LaMgPtAl (Cmc21, No. 36) was studied in r2SCAN, where its convex hull distance ΔE_hull equals 14 meV atom⁻¹, its E_coh per atom equals 4.60 eV atom⁻¹, its density of states at the Fermi energy equals 0.40 per eV per atom, its bare Sommerfeld coefficient equals 3.80 mJ/(mol K²), its volumetric mass density equals 7.31 g/cm3 and its ΔEf with SOC equals -0.864 eV atom⁻¹.